First-principles data

| Compound | Symmetry | Theory | Remark | Energy of mixing from NiO2 and NiSe2 in the P-3m1 structure [meV/atom] |
|---|---|---|---|---|
| Ni3Se5O | R3 | rVV10 | doubtful: the cell and its end members may not have kept one structure | 69.11 |